First-principles data

Crystal; Space group; Theory; Result
tetragonal LaAuZnAl₂; I-4m2; PBEsol; "cell volume V 200.8 Å³; number of atoms in the cell 10"
WMo2ReS8; Pmm2; r2SCAN+D3(BJ); unit cell volume (Z = 1) 214.3 Å³
monoclinic NiMn₂Cl₆; P2/m; r2SCAN+U; "unit cell volume 389.7 Å³; number of formula units Z 2; volume per atom 21.65 Å³"
triclinic Al₃GaGe₄O₁₄; P1; PBEsol; "unit-cell volume 257.1 Å³; number of atoms in the cell 22"
L11 PtCu; -; MS1; "unit-cell volume (hexagonal axes) 79.48 Å³; number of atoms in the cell 6; volume per atom 13.25 Å³"
coesite (silica); C2/c; r2SCAN; "unit cell volume 550.1 Å³; number of atoms in the cell 48"
hexagonal NaLiB₂C₂; P-6m2; r2SCAN; "volume of the unit cell 203.9 Å³; number of formula units Z 4"
Zr2NbMoN4; Pmn21; r2SCAN; "unit cell volume 179.8 Å³; number of atoms in the cell 16"
monoclinic YInI₄; C2/m; rVV10; cell volume V (12 atoms) 511.6 Å³
trigonal Hf₃Mn₄Ni₉; P-3m1; r2SCAN; cell volume (16 atoms) 208.0 Å³
orthorhombic Co₂CrBr₆; Pnnm; r2SCAN+U; "cell volume 463.0 Å³; number of atoms in the cell 18"
orthorhombic SrCaPd₂Sn₄; Amm2; r2SCAN; unit cell volume (16 atoms) 388.3 Å³